D019 Mn3Ge by DFT-LDA → cell volume V 88.88 Å³, number of formula units Z 2
GaBNSb (R3m, no. 160) by DFT (PBEsol) → unit cell volume (hexagonal axes) 180.3 Å³, number of atoms in the cell 12
RhCoLa (Imma, no. 74) by DFT (PBEsol) (remark: not the ground state) → unit cell volume 201.7 Å³, number of atoms in the cell 12, volume per atom 16.81 Å³
TlAuSc2 (P4/mmm, no. 123) by DFT (r2SCAN) → unit-cell volume (Z = 1) 84.92 Å³